DFT results

[r2SCAN] CuGdO2 [P6_3/mmc]: vibrational entropy (50 K) = 13.6 J/(mol K), vibrational entropy (100 K) = 36.8 J/(mol K), vibrational entropy (200 K) = 76.8 J/(mol K), vibrational entropy (298 K) = 107.2 J/(mol K), vibrational entropy (600 K) = 169.6 J/(mol K), vibrational entropy (1000 K) = 218.8 J/(mol K)